Simulation summary

KHoS₂(10-14) (R-3m) with a NaCl(100) (Fm-3m) overlayer
functional: r2SCAN+rVV10 with HSE06 band edges
remark: 4f levels left out
valence-band offset (NaCl minus KHoS₂): -2.64 eV
conduction-band offset (NaCl minus KHoS₂): 0.865 eV

Ge(100) (Fd-3m) with a KF(100) (Fm-3m) overlayer
functional: r2SCAN+rVV10 with HSE06 band edges
valence-band offset (KF minus Ge): -5.27 eV
conduction-band offset (KF minus Ge): 2.46 eV

P63/mmc CuAlO2(10-10) on I-4 Cu2ZnSnS4(100)
functional: r2SCAN+rVV10 with HSE06 band edges
valence-band offset (CuAlO₂ minus Cu₂ZnSnS₄): -0.216 eV
conduction-band offset (CuAlO₂ minus Cu₂ZnSnS₄): 1.96 eV

MoS₂(0001) (P6₃/mmc) with a CdSe(110) (F-43m) overlayer, coincidence cell 2
functional: r2SCAN+rVV10 with HSE06 band edges
valence-band offset (CdSe minus MoS₂): -0.441 eV
conduction-band offset (CdSe minus MoS₂): -0.497 eV